DFT results

Calculations on HfPtNiAl [F-43m] with PBEsol yield a unit cell volume of 241.4 Å³ and a number of formula units Z of 4.
Calculations on Cd4SSeTe2 [P3m1] with PET-MAD-S 1.6 (machine-learned potential) yield a unit cell volume of 247.6 Å³, a number of formula units Z of 1 and a volume per atom of 30.95 Å³.